MgCrO4 (Cmcm)
functional: Meep, on r2SCAN+U with the gap of HSE06
wire-grid PER at 193 nm: 29.1 dB
optical transmission through the wire-grid polarizer (WGP) at 193 nm: 30 %

C2H7B7ClIP2 (P21/c)
functional: r2SCAN+rVV10
energy above the hull (EAH): 207 meV atom⁻¹
cohesive energy of the solid: 4.43 eV/atom
calculated density: 2.11 g cm⁻³
formation enthalpy with spin-orbit coupling: -0.143 eV/atom

Te3Tl2 (Cc, No. 9)
functional: MS2
a-axis length: 11.839 Å
b-axis length: 6.681 Å
lattice parameter c: 10.157 Å
unit-cell angle β: 121.97 deg

MoS2/WSe2 heterobilayer
functional: r2SCAN+rVV10
binding energy between the layers: 17.66 meV/Å²
interlayer distance: 3.485 Å
interface dipole Δ: 0.052 eV

AtB12Fr3H12 (R-3m, No. 166)
functional: r²SCAN
hole eff. mass (ab plane): 1.1 m0
c-axis hole effective mass: 1.4 m0

GaTi3, (111)-oriented slab, about 9 Å thick, with Al for the outermost Ga
functional: WC
magnetic moment: 0.24 μ_B/atom

F4HgNa2 (I41/amd, No. 141)
functional: r2SCAN+rVV10
calculated density: 5.82 g cm⁻³
E_compound − E_competing phases: 16 meV atom⁻¹
cohesive energy of the solid: 3.34 eV/atom

GeNbTa (P4/nmm, No. 129)
functional: OFR2
R(589 nm): 51.01 %
index of refraction at 589 nm: 4.036
k (589 nm): 2.755
index of refraction at 193 nm: 2.270
k (193 nm): 2.125

beta-C2O4Zn, N(O), site 4e at 0.2 0.2 0.82
functional: r2SCAN with HSE06 band edges
remark: further charges may be stable
free-to-bound emission linewidth at 300 K (electron capture in charge state 0): 0.72 eV

BeCs2Rb2Sb2 (R-3m, No. 166)
functional: HSE06
theoretical Eg: 1.81 eV

NiPt2Ag (R3m)
functional: r²SCAN
Js: 0.28 T
spin polarisation at the Fermi level: -45 %

Cl8NaPuSn2 (P-1, No. 2)
functional: r2SCAN+U
magnetic moment at the Pu site: 4.73 μ_B

V2Mo2Cr (Cmcm)
functional: r²SCAN
volume dependence of the magnetic moment, ∂ln m/∂ln V: 7.04
bulk modulus: 187 GPa

AgBiF4 (P4/mmm), V on Bi's site
functional: r2SCAN with HSE06 band edges
remark: further charges may be stable
zero-phonon line for hole capture in charge state 0: 1.97 eV
classical activation barrier to radiationless hole capture at a centre of charge 0: 0.12 eV

sapphire (Al2O3), C(Al)-Ca(Al) complex
functional: HSE06
ε(2-/3-) − Ev: 6.32 eV
Ec − ε(2-/3-): 1.79 eV

AlCo2Mn (Fm-3m, No. 225), -0.8% biaxial strain in the (001) plane
functional: HSE12s
remark: doubtful
wavenumber of the lowest-lying optical phonon at the Brillouin zone centre (negative if imaginary): 174.5 cm-1

ZnGeN2 (I-42d)
functional: r²SCAN
r2SCAN high-frequency relative permittivity: 5.65

CuP3Si2 (Cc, No. 9)
functional: r2SCAN + SOC
remark: The undoped crystal's own electrons and holes change the coefficient by 10 μV/K or more up to 10¹⁸ per cm³ at 600 K and up to 10¹⁹ at 900 K, and the second set's often at heavier doping and lower temperature too. Those values, of which some even have their sign reversed, hang on the gap, and on giving electrons and holes the same relaxation time. r2SCAN usually makes a gap too narrow. HSE06 gives these bands a gap of 0.98 eV
undoped Seebeck coefficient at 300 K: -156 uV/K
undoped Seebeck coefficient at 600 K: -103 uV/K
undoped Seebeck coefficient at 900 K: -92 uV/K

Sr3P4(110) (Fdd2)/Ge(100) (Fd-3m) heterointerface
functional: r2SCAN+rVV10 with HSE06 band edges
valence-band edge of Sr3P4 above that of Ge: -0.884 eV
conduction-band edge of Sr3P4 above that of Ge: -0.0538 eV

BiCdSbSr2 (Cmc21, No. 36), Mössbauer signal from 121Sb nuclei
functional: r2SCAN+rVV10
isomer shift (IS) at the Sb site relative to InSb: 1.00 mm/s
electric quadrupole interaction parameter eQV_zz for antimony: -7.35 mm/s
EFG tensor eigenvalue Vzz for Sb: 16.8 ×10²¹ V/m²
(Vxx − Vyy)/Vzz at the Sb site: 0.77

Bi2O6W (Aea2, No. 41), p-type carriers
functional: r2SCAN + SOC
Seebeck coefficient α for a doping density of 1e+18/cm³ at 600 K: 765 uV/K
Seebeck coefficient α for a doping density of 1e+19/cm³ at 600 K: 567 uV/K
Seebeck coefficient α for a doping density of 1e+20/cm³ at 600 K: 370 uV/K
Seebeck coefficient α for a doping density of 1e+21/cm³ at 600 K: 180 uV/K

double perovskite O6SbSr2Y, (010)-oriented surface, O-terminated, with O and SrO beneath
functional: r²SCAN
energy of filled surface states above the top of the valence band: 0.74 eV
onset of empty surface states below the bulk CB edge: 1.22 eV
mean of the two principal surface stresses (tension positive): 0.7 N/m

AlCu2GaO4 (P-3m1, No. 164), H(i)
functional: r2SCAN with HSE06 band edges
acceptor ionization energy (0/1-): 2.38 eV
Ec − ε(0/1-): 0.51 eV

Pd5In3 on InP(001)
functional: r2SCAN with HSE06 band edges
remark: this method failed its lab check
Schottky barrier Φn: 0.40 eV
Schottky barrier Φp: 0.93 eV

Ge4Hf2Ni4Ti (Immm, No. 71), +1.6% uniaxial strain along [010]
functional: SG4
theoretical Eg: 0.00 eV

CrB-type GeSr, (110)-oriented surface, Sr-terminated, with Ge beneath
functional: r²SCAN
work function: 2.14 eV

Sr3MgPtO6 (R-3c), Pt vacancy, in the growth that favours it most
functional: r2SCAN with HSE06 band edges
formation energy (charge +2, Fermi level at VBM): 5.19 eV
formation energy (charge 0, Fermi level at VBM): 5.68 eV
formation energy (charge -1, Fermi level at VBM): 7.18 eV
formation energy (charge -2, Fermi level at VBM): 8.07 eV
formation energy (charge -3, Fermi level at VBM): 9.34 eV
formation energy (charge -4, Fermi level at VBM): 11.19 eV

N3ScTi2 (Immm, No. 71)
functional: GGA-PBEsol
wavenumber of the lowest-lying optical phonon at the Brillouin zone centre (negative if imaginary): 226.8 cm-1
electron-phonon coupling constant λ: 0.491
electron mean free path at 300 K: 5.828 nm

A15 IrTi3, Zn(Ir), 1 in 8
functional: GGA-PBEsol
ΔE_sub: 1.68 eV

monoclinic Pt3Si
functional: GGA-PBEsol
magnetic moment: 0.00 μ_B/atom

LiAlTe2 (I-42d), Al vacancy
functional: r2SCAN+rVV10 with HSE06 band edges
E_ZPL (electron capture, initial charge -2): 0.82 eV
relaxation energy E_rel (electron capture, initial charge -2): 0.42 eV
avg. phonon energy (e⁻ capture at q = -2): 28 meV
Huang–Rhys factor (lower bound) for electron capture in the -2 charge state: 15.3
classical activation energy for non-radiative electron capture by a centre of charge -2: 0.10 eV
Eem (radiative e⁻ capture, initial charge -2): 0.40 eV

Li3NpSb2Se6 (C2/m)
functional: r²SCAN
EFG tensor eigenvalue Vzz for Sb: -1.25 ×10²¹ V/m²
(Vxx − Vyy)/Vzz at the Sb site: 0.12
magnitude of the Sb quadrupole coupling constant: 16.4 MHz
Sb NQR frequency ν_NQR (highest line): 4.90 MHz